Formula & Symmetry & Functional & Formation energy [eV per atom] \\
\hline
Co2NiZn & P4mm & r2SCAN meta-GGA & -0.04 \\
orthorhombic LiMnSi$_2$B$_{12}$ & Pnma, #62 & r2SCAN meta-GGA & -0.09 \\
InBi & P4/nmm & rev-vdW-DF2 & 0.00 \\
Pd8Si & I4/mmm & r2SCAN meta-GGA & -0.19 \\
Cu3S2Se & R3m & GGA-PBEsol & -0.18 \\
tetragonal Fe$_5$BSi$_2$ & I4/mcm, #140 & r2SCAN meta-GGA & -0.22 \\
monoclinic CsNaMoS$_4$ & P2$_1$/m, #11 & r2SCAN+rVV10 & -1.06 \\
tetragonal La$_5$Mg$_4$Ag$_4$ & I4/m, #87 & r2SCAN meta-GGA & -0.20 \\
tetragonal Ag$_2$CdGeO$_4$ & I-4, #82 & r2SCAN meta-GGA & -1.02 \\
tetragonal ordered FeSe$_{0.5}$S$_{0.5}$ & P4mm, #99 & r2SCAN+rVV10 & -0.46 \\
K2NaOI & P4/mmm & SevenNet-l3i5 (machine-learned potential) & -1.30 \\
hexagonal SrCu & P6$_3$/mmc, #194 & MS-B86bl & -0.06 \\
Cu5Au & C2/m & HSE06 hybrid DFT & -0.03 \\
hexagonal Zr$_3$Al & P6$_3$/mmc, #194 & GGA-PBEsol & -0.30 \\
W4AuSnC2 & P-6m2 & HSE06 hybrid DFT & 0.30 \\
orthorhombic MgTeO$_4$ & Pnc2, #30 & r2SCAN meta-GGA & -1.75 \\